First-principles data

Compound  Space group  Functional  Total magnetic moment per formula unit [μB]
Rb2YbBeI6  Cmc21  r²SCAN  0.00
trigonal intermetallic Mg2In7  P-31m, #162  r²SCAN  0.00